Calculations on a neutral missing O atom (v_O) in La4Al2O9 (lanthanum aluminum oxide) in P21/c (O-rich) with HSE yield a formation enthalpy of 6.22 eV.
Calculations on a neutral Zr-on-Ti antisite defect (Zr_Ti) (site 2 of 2) in Hf3Zr3Ti2N8 (hafnium zirconium titanium nitride) in Cm (48-atom cell, from the pure elements) with GGA-PBEsol yield a formation enthalpy of -0.18 eV.
With PET-MAD-S 1.6 (machine-learned potential), we obtain for a neutral missing S atom (v_S) (site 4 of 4) in S4Se3Sn4Te in Pm (24-atom cell, from the pure elements) (remark: doubtful: it includes the strain energy of another functional's geometry) a formation enthalpy of 1.81 eV.
With PBEsol+D3, we obtain for a neutral Ga-on-As antisite defect (Ga_As) (site 2 of 3) in InGa2As3 (indium gallium arsenide) in P-4m2 (24-atom cell, from the pure elements) (remark: doubtful: it includes the strain energy of another functional's geometry) a formation enthalpy of 1.72 eV.
With r²SCAN, we obtain for a neutral missing O atom (v_O) in Sr14Ni7O27 (strontium nickel oxide) in P3 (O-rich) a formation enthalpy of 1.53 eV.
With GGA-PBEsol, we obtain for a neutral Ge-on-Si antisite defect (Ge_Si) (site 2 of 5) in GeSi5 in P63mc (48-atom cell, Ge-rich) (remark: doubtful) a formation enthalpy of 0.07 eV.
With r2SCAN+rVV10, we obtain for a neutral missing S atom (v_S) in 1T-S2Zr (S-rich) a formation enthalpy of 3.59 eV.
With r²SCAN, we obtain for a neutral missing Ga atom (v_Ga) in intermetallic FeGa5 in I4/mcm (site 16l at 0.15 0.65 0.15, Ga-rich) a formation enthalpy of 0.46 eV.
Calculations on a neutral Bi-on-Pd antisite defect (Bi_Pd) (site 7 of 7) in intermetallic Pd14CuBi in Amm2 (32-atom cell, from the pure elements) with rev-vdW-DF2 (remark: doubtful: it includes the strain energy of another functional's geometry) yield a formation enthalpy of 0.21 eV.
Calculations on a neutral missing O atom (v_O) (site 2 of 4) in NaNbO3 (phase Q) (40-atom cell, from the pure elements) with MS-PBEl (remark: doubtful: it includes the strain energy of another functional's geometry) yield a formation enthalpy of 5.38 eV.
With SevenNet-l3i5 (machine-learned potential), we obtain for a neutral Ge-on-Pd antisite defect (Ge_Pd) in PdNiGe (palladium nickel germanide) in P4/nmm (24-atom cell, from the pure elements) a formation enthalpy of 1.41 eV.
With r²SCAN, we obtain for a neutral missing Cu atom (v_Cu) in BaCuF6 (barium copper fluoride) in R-3m (Cu-rich) (remark: Another defect let the crystal relax to a form that is 7 meV per atom lower, so the crystal may be unstable, though in a metal so small a gain may come from the sampling of k-points) a formation enthalpy of 10.21 eV.
With HSE, we obtain for a neutral missing S atom (v_S) (site 4 of 7) in CdS7SeZn7 in Pm (32-atom cell, from the pure elements) a formation enthalpy of 3.88 eV.
Calculations on a neutral missing O atom (v_O) (site 1 of 3) in SnAl2O4 (tin aluminum oxide) in Ama2 (42-atom cell, from the pure elements) with GGA-PBEsol yield a formation enthalpy of 5.64 eV.
Calculations on a neutral Si-on-C antisite defect (Si_C) (site 6 of 7) in C7Si5 in Pmm2 (48-atom cell, Si-rich) with r2SCAN-L (remark: doubtful: it includes the strain energy of another functional's geometry) yield a formation enthalpy of 1.63 eV.
With r²SCAN, we obtain for neutral interstitial H (H_i) in BaFMnP in P4/nmm (32-atom cell, from the pure elements) (remark: doubtful) a formation enthalpy of 0.36 eV.
Calculations on a neutral missing Te atom (v_Te) (next to 2 Mg, 3 Pb and 1 Sn) in MgPb3Sn2Te6 (magnesium lead tin telluride) in P-1 (36-atom cell, from the pure elements) with HSE (remark: doubtful: it includes the strain energy of another functional's geometry) yield a formation enthalpy of 2.21 eV.
Calculations on a neutral missing Ir atom (v_Ir) in intermetallic IrGa3 in P42/mnm (Ir-rich) with r²SCAN (remark: Another defect let the crystal relax to a form that is 6 meV per atom lower, so the crystal is unstable at 0 K, and these numbers are for the undistorted form) yield a formation enthalpy of 1.50 eV.
With r²SCAN, we obtain for a neutral missing Te atom (v_Te) in KSe4TeTl in Cm (28-atom cell, from the pure elements) a formation enthalpy of 1.41 eV.
Calculations on a neutral missing Cd atom (v_Cd) in intermetallic EuPdCd in Pnma (Cd-rich) with r²SCAN yield a formation enthalpy of 1.49 eV.
Calculations on neutral interstitial B (B_i) in Hf2ZrAgN (hafnium zirconium silver nitride) in P4/mmm (30-atom cell, from the pure elements) with HSE (remark: doubtful: it includes the strain energy of another functional's geometry) yield a formation enthalpy of -0.06 eV.
With HSE, we obtain for a neutral Cu vacancy (next to 10 Au and 2 Cu) in Au5Cu3 in Cmmm (32-atom cell, Au-rich) (remark: doubtful: it includes the strain energy of another functional's geometry) a formation enthalpy of 0.42 eV.
With HSE, we obtain for a neutral Hf-on-Zn antisite in Hf4ZnInC2 in P-6m2 (32-atom cell, from the pure elements) (remark: doubtful: it includes the strain energy of another functional's geometry) a formation enthalpy of 0.65 eV.
Calculations on a neutral missing Re atom (v_Re) in LiNbO3-type LiO3Re (40-atom cell, from the pure elements) with r2SCAN+SOC (remark: doubtful: it includes the strain energy of another functional's geometry) yield a formation enthalpy of 0.91 eV.